DFT results

Pb₂FeVO₆ (P4/mmm)
functional: r2SCAN+U
density: 8.43 g/cm³
states at Fermi level: 0.02 per eV per atom

WTcCl6 (C2)
functional: r2SCAN+U+rVV10
density: 4.44 g/cm³